First-principles data

| Formula | Space group | Functional | Result |
|---|---|---|---|
| monoclinic SnGe3S2Se2 | Pm | rVV10 | unit cell volume (16 atoms) 393.2 Å³ |
| TiNiSi-type LaPtSn | Pnma | r2SCAN meta-GGA | unit cell volume 290.0 Å³; number of atoms in the cell 12 |
| tetragonal Sr2NiRuO6 | I4/m | r2SCAN meta-GGA | unit cell volume (20 atoms) 236.6 Å³ |
| hexagonal Ti4AlN3 | P6_3/mmc | GGA-PBE | unit cell volume 182.0 Å³; number of formula units Z 2 |
| rhombohedral RbLi2ScBr6 | R-3 | r2SCAN+rVV10 | unit cell volume (hexagonal axes, Z = 3) 945.9 Å³ |
| cubic Al4As3Bi | P-43m | GAM | unit cell volume 212.0 Å³; number of atoms in the cell 8 |
| FeSi-type RuSi | P213 | GGA-PBEsol | unit cell volume (8 atoms) 103.6 Å³ |
| orthorhombic Rb2AgBr3 | Pnma | r2SCAN+rVV10 | unit cell volume (24 atoms) 811.4 Å³; volume per atom 33.81 Å³ |
| tetragonal TaAuAg | P4/nmm | GGA-PBEsol | unit cell volume (6 atoms) 102.0 Å³ |
| trigonal Mg2CdCo3O6 | P3m1 | CHGNet 0.3.0 (machine-learned potential) | unit cell volume (12 atoms) 125.0 Å³ |
| triclinic CdFe(CO3)2 | P-1 | r2SCAN+U | unit cell volume 106.1 Å³; number of formula units Z 1 |
| tetragonal Ru2CuAl3 | P4/nmm | SevenNet-l3i5 (machine-learned potential) | unit cell volume (Z = 2) 161.8 Å³ |
| Nb2Mo2CN2 | Imm2 | r2SCAN meta-GGA | unit cell volume 161.5 Å³; number of formula units Z 2; volume per atom 11.54 Å³ |
| hexagonal chromium monoselenide | P6_3/mmc | HSE06 hybrid DFT | unit cell volume 77.05 Å³; number of atoms in the cell 4 |
| orthorhombic Ta5CN4 | Amm2 | r2SCAN meta-GGA | unit cell volume 217.8 Å³; number of formula units Z 2 |
| tetragonal Cu6ZnFe2Ge3S12 | I-4 | r2SCAN meta-GGA | unit cell volume 885.1 Å³; number of formula units Z 2; volume per atom 18.44 Å³ |